crystal & symmetry & case & theory & remark & result \\
\hline
PbFeO(BO3) & Pnma & at 600 K & r2SCAN+U & - & κ$_{lat}$ 1.6 W/m·K; lattice thermal conductivity κ$_{pure}$ of isotopically pure material 1.7 W/m·K; lattice contribution to the thermal conductivity with 100 nm grains 1.4 W/m·K; phonon thermal diffusivity D$_{ph}$ 0.57 mm²/s; isochoric heat capacity per unit volume 2.88 MJ/(m³ K); heat-capacity-weighted mean anharmonic linewidth relative to frequency (%) 5.8 \\
Pb$_2$ZrTiO$_6$ & #8 & - & r2SCAN meta-GGA & - & convex hull distance ΔE$_{hull}$ 29 meV per atom; energy of cohesion 5.92 eV atom⁻¹; D$_{calc}$ 7.81 g/cm³; formation energy with SOC -2.552 eV atom⁻¹ \\
CrB-type YSi & #63 & neutral yttrium vacancy (VY), Y-rich & r2SCAN meta-GGA & - & formation energy before geometry optimization 3.56 eV \\
BaCoRhO6 & P1 & - & r2SCAN + SOC & - & magnetocrystalline anisotropy constant 2.13 MJ/m³; magnetocrystalline energy 0.84 meV per magnetic atom \\
ScSbSe & #129 & - & r2SCAN meta-GGA & - & mean Sc Bader volume 11.6 Å3; mean Sb Bader volume 30.6 Å3; mean Se Bader volume 30.8 Å3 \\
NiAl$_4$ & #152 & - & HSE06 hybrid DFT & - & density of states within about 0.4 eV of the Fermi energy 0.288 states/eV per atom \\
Na$_2$SnGe$_2$O$_6$(OH)$_2$ & #2 & holes in the valence band & HSE06 + SOC & The holes are so heavy that they may hop rather than move in bands, which the calculation assumes & thermopower S with 1e+18 carriers/cm³ at room temperature 746 μV K⁻¹; thermopower S with 1e+19 carriers/cm³ at room temperature 547 μV K⁻¹; thermopower S with 1e+20 carriers/cm³ at room temperature 348 μV K⁻¹; thermopower S with 1e+21 carriers/cm³ at room temperature 142 μV K⁻¹ \\
CaPuBr$_4$ & #12 & - & r2SCAN+rVV10 & - & Fermi-level DOS including spin-orbit effects 0.31 per eV per atom \\